Task: estimate the PBEsol result for the (110) surface of Ti5Ru4Pd (P4/mmm) (8.7 Å film).
Answer: surface energy σ 2.4 J/m^2

Task: estimate the MACE-MPA-0 (machine-learned potential) result for the (0001) surface of Fe6Ga (R-3m) (11.4 Å film).
Answer: surface energy σ 2.8 J/m^2

Q: What does r2SCAN+rVV10 give for the (110) surface of TlSnPS4 (Pna21) (ending in Tl over S)?
A: The surface energy σ is 0.2 J/m^2.

Task: estimate the r2SCAN+rVV10 result for monoclinic C16H36Ag2N4O5(20-1) (C2) (outermost layer H, subsurface H and CH5N).
Answer: surface energy σ 0.1 J/m^2

Q: What does r²SCAN give for the (201) surface of CrSi2O7 (C2) (no spin)?
A: The surface energy σ is 1.2 J/m^2.

Q: What does HSE06 give for the (010) surface of ScInN2 (Pmc21) (18.3 Å film)?
A: The surface energy σ is 1.4 J/m^2.

Task: estimate the r2SCAN+rVV10 result for tetragonal NaIn2Ga(221) (P4/mmm).
Answer: surface energy σ 0.5 J/m^2

Q: What does r2SCAN+rVV10 give for orthorhombic Cs6AuCd(013) (Amm2)?
A: The surface energy σ is 0.1 J/m^2.

Q: What does r²SCAN give for cubic TlMg12Zn3Se16(110) (I-43m) (remark: may be polar)?
A: The surface energy σ is 0.5 J/m^2.

Task: estimate the r2SCAN+rVV10 result for tetragonal ordered Mg0.5Hg0.5SnP2(100) (I-4).
Answer: surface energy σ 0.8 J/m^2

Q: What does r²SCAN give for orthorhombic Sc3MgC4(110) (Immm)?
A: The surface energy σ is 1.5 J/m^2.

Q: What does r2SCAN+U give for the (110) surface of cubic potassium lead hexanitronickelate(II) (Fm-3) (outermost layer O, subsurface 2 O, 2 N, O and 2 O)?
A: The surface energy σ is 0.4 J/m^2.

Task: estimate the r2SCAN+rVV10 result for orthorhombic Li2GeAs2(111) (Fdd2).
Answer: surface energy σ 0.7 J/m^2

Task: estimate the r²SCAN result for monoclinic K4GaAl2Si3O12Br(010) (Cc).
Answer: surface energy σ 0.9 J/m^2

Task: estimate the r²SCAN result for orthorhombic Y3HfAs4(201) (Cmmm) (outermost layer Y3HfAs4, subsurface Y3HfAs4).
Answer: surface energy σ 0.7 J/m^2

Task: estimate the r²SCAN result for orthorhombic TiBi2(111) (Fddd).
Answer: surface energy σ 0.6 J/m^2